MnMo3 (Pm-3n) was studied in r²SCAN, where its highest spin moment in any atom-centred sphere equals 3.13 μ_B and its E(best non-AM order) − E(best AM order) equals -46 meV per magnetic atom. Within r²SCAN, RuBi6O12 (P-1) is found to have a highest spin moment in any atom-centred sphere of 1.06 μ_B.